{"compound": "AgLiCuS2", "space_group": "I-4m2, No. 119", "method": "DFT (PBEsol)", "volume of the conventional unit cell (10 atoms) [Å³]": 155.8}